Within HSE, Cs2TiF6 in P-3m1 is found to have a volume of the conventional unit cell (Z = 1) of 174.2 Å³.
CaAu$_2$Si$_2$ in I4/mmm was studied in r²SCAN, where its unit cell volume (Z = 2) equals 188.6 Å³.